First-principles data

ZnBa3Se4 (space group R-3c, no. 167) by DFT-r2SCAN => volume of the conventional unit cell (hexagonal axes) 1572 Å³, number of formula units Z 6
MoVO2 (space group R-3m, no. 166) by DFT-r2SCAN => volume of the conventional unit cell (hexagonal axes, 12 atoms) 134.8 Å³
SbTeSe4 (space group P2/m, no. 10) by r2SCAN+D4 => volume of the conventional unit cell (6 atoms) 163.0 Å³
Ni6FeW (space group P4/mmm, no. 123) by EAM (force field) => volume of the conventional unit cell 91.07 Å³, number of formula units Z 1, volume per atom 11.38 Å³
cubic lithium bismuthide by DFT-PBE => volume of the conventional unit cell 304.0 Å³, number of atoms in the cell 16
TaRuVO6 (space group P42nm, no. 102) by DFT-r2SCAN (remark: doubtful) => volume of the conventional unit cell (Z = 2) 193.0 Å³
InVF3 (space group Pm-3m, no. 221) by PET-OMat-S (machine-learned potential) => volume of the conventional unit cell (5 atoms) 77.81 Å³
Cu3Au-type Ir3Ti by optB88-vdW => volume of the conventional unit cell 58.52 Å³, number of atoms in the cell 4